Computed values

Al$_{4}$PAsSb$_{2}$ [R3m] by SCAN0 -> volume of the conventional unit cell (hexagonal axes) 598.5 Å³, number of formula units Z 3
Na$_{2}$BaLa$_{2}$Ti$_{4}$O$_{13}$ [I4/mmm] by DFT-r2SCAN -> volume of the conventional unit cell (Z = 2) 550.9 Å³, volume per atom 12.52 Å³
HfSi3O8 [C2/m] by DFT-r2SCAN -> volume of the conventional unit cell (24 atoms) 212.5 Å³, volume per atom 8.852 Å³
LiCH$_{3}$S$_{3}$ [Pna2$_{1}$] by r2SCAN+D3(BJ) -> volume of the conventional unit cell (Z = 4) 576.2 Å³
Mn$_{2}$Ir [P4/mmm] by DFT-r2SCAN -> volume of the conventional unit cell 83.76 Å³, number of atoms in the cell 6
potassium lanthanum sulfide [R$\bar{3}$m] by SevenNet-0 (machine-learned potential) -> volume of the conventional unit cell (hexagonal axes, Z = 3) 352.7 Å³
InAlNSb [Pmc2$_{1}$] by PET-OMAD-S (machine-learned potential) -> volume of the conventional unit cell (Z = 2) 162.0 Å³
BaMnPF [P4/nmm] by DFT-r2SCAN -> volume of the conventional unit cell (8 atoms) 165.3 Å³, volume per atom 20.66 Å³
SrTiO3 [P4mm] by vdW-DF -> volume of the conventional unit cell 63.40 Å³, number of formula units Z 1
Ti$_{2}$Cu [P2$_{1}$/m] by DFT-r2SCAN -> volume of the conventional unit cell (Z = 2) 90.40 Å³
CdS [R3m] by r2SCAN+rVV10 -> volume of the conventional unit cell (hexagonal axes, Z = 18) 901.1 Å³
MgGa$_{2}$Br$_{8}$ [P$\bar{1}$] by r2SCAN+rVV10 -> volume of the conventional unit cell 333.1 Å³, number of atoms in the cell 11